Tb2Cu(SO4)2(TeO3)2 (space group P-1) / r2SCAN+U / molecular-field ordering temperature without the contribution of the 4f moments: 6.9 K / paramagnetic Curie temperature θp with 4f moments omitted: -6.9 K